According to PBEsol+DMFT, Co₆Al [R3̄] has an electronic specific-heat coefficient γ of 233.66 mJ/(mol K²).
According to PBEsol+DMFT, Ca₂ReRh₃ [R3̄m] has an electronic specific-heat coefficient γ of 8.208 mJ/(mol K²).
According to PBEsol+DMFT, CrPt4 [I4/m] (on the lattice of CrRh4) has an electronic specific-heat coefficient γ of 22.815 mJ/(mol K²).
At the PBEsol+DMFT level, Ba₂CuO₃ [Immm] (biaxially strained by +3.6% in the (001) plane, cell otherwise fixed) shows an electronic specific-heat coefficient γ of 1.926 mJ/(mol K²).
According to PBEsol+DMFT, a (1 1 0) slab of ZrTi₂Fe₃ [P4/mmm] (6.3 Å thick film) has an electronic specific-heat coefficient γ of 26.976 mJ/(mol K²).
According to PBEsol+DMFT, VZrSnSe6 [R3] has an electronic specific-heat coefficient γ of 12.591 mJ/(mol K²).
According to PBEsol+DMFT, CoAg₂Ni₆Cu₆ [Fmm2] has an electronic specific-heat coefficient γ of 132.69 mJ/(mol K²).
At the PBEsol+DMFT level, LuCuCoAsP [C222₁] shows an electronic specific-heat coefficient γ of 4.470 mJ/(mol K²).
At the PBEsol+DMFT level, a (101̄0) slab of MgNi₃ [P6₃/mmc] (8.9 Å thick film) shows an electronic specific-heat coefficient γ of 50.16 mJ/(mol K²).
According to PBEsol+DMFT, La₂PdZnAs₂O₂ [P4̄m2] ((110) plane strained biaxially by +0.8%) has an electronic specific-heat coefficient γ of 10.184 mJ/(mol K²).
At the PBEsol+DMFT level, Co4Ni [Immm] shows an electronic specific-heat coefficient γ of 78.15 mJ/(mol K²).
According to PBEsol+DMFT, Ti₃Co₂Au₃ [P6̄2m] (under 8 GPa) has an electronic specific-heat coefficient γ of 19.360 mJ/(mol K²).
According to PBEsol+DMFT, PdPt₄ [C2/m] has an electronic specific-heat coefficient γ of 23.635 mJ/(mol K²).
At the PBEsol+DMFT level, the (100) surface of SrRh2Ga2 [I4/mmm] (4.3 Å film) shows an electronic specific-heat coefficient γ of 5.660 mJ/(mol K²).
At the PBEsol+DMFT level, MgCo₂In [P4/mmm] shows an electronic specific-heat coefficient γ of 9.068 mJ/(mol K²).
At the PBEsol+DMFT level, ZrRuCoP2 [I-4m2] shows an electronic specific-heat coefficient γ of 5.760 mJ/(mol K²).